crystal	symmetry	case	functional	remark	result
FeSn2V3(PO4)6	P1	-	r²SCAN+U	-	modulus of rigidity 45.7 GPa; Young's modulus 104 GPa; Poisson's ratio σ 0.14; crystallographic density Dx 3.64 g/cc; hydrostatic bulk modulus 45.1 GPa; universal anisotropy index A^U 0.56
Ag3VS4	Pmn21	-	HSE06 + SOC	-	relaxation-time-normalized electrical conductivity of the undoped crystal at 900 K 0.0021 ×10¹⁸ per Ω m s
Sc2FeRhGa4	Amm2	-	DFT (r2SCAN)	-	mean atoms-in-molecules (AIM) charge on Sc 1.56 e; mean atoms-in-molecules (AIM) charge on Fe -0.42 e; mean atoms-in-molecules (AIM) charge on Rh -1.27 e; mean atoms-in-molecules (AIM) charge on Ga -0.36 e
Ba2SnTe2S2	P21/m	-	hybrid DFT (HSE06)	-	theoretical min. direct gap 1.74 eV; theoretical E_gap with SO coupling 1.30 eV; theoretical lowest direct energy gap with spin–orbit effects 1.63 eV
monoclinic ZrO2	-	defect pair of a Cl substitutional on O and a N substitutional on O	PBE0	Cl_O–N_O(+5) may not be converged	association energy for (Cl_O–N_O)⁺⁵ formed from Cl_O⁺¹ + N_O⁺⁴ (positive = bound) 0.06 eV
Ag2CdSiS4	Pmn21	S on Cd's site, in the growth that favours it most	r²SCAN with HSE06 band edges	-	defect formation energy E^f for a mid-gap Fermi level 1.37 eV
pyrochlore Y2Ge2O7	Fd-3m	(2 1 1) surface	DFT (r2SCAN)	-	surface IP 6.1 eV
Ba2InSi	Amm2	-	DFT (r2SCAN)	-	interband ε2 at 0.5 eV 14; interband ε2 at 0.75 eV 15; interband ε2 at 1 eV 15; interband ε2 at 1.25 eV 13; interband ε2 at 1.5 eV 11; interband ε2 at 2 eV 15
Ta2Se3	P21/m	+1% uniaxial strain parallel to [100]	DFT (PBEsol)	-	mean atomic volume 19 Å³/atom
Ba2MgAg3Al4	P-4m2	-	DFT (r2SCAN)	-	450 nm reflectance 47 %; 550 nm reflectance 62 %; 633 nm reflectance 63 %; 650 nm reflectance 65 %
ordered FeGa0.5Al0.5	P4/mmm	-	DFT (r2SCAN)	-	formation energy from the elements -0.2 eV per atom
MgY2ScN	P4/mmm	-	DFT (PBEsol)	-	lowest zone-center optical phonon frequency (negative if imaginary) 116.2 1/cm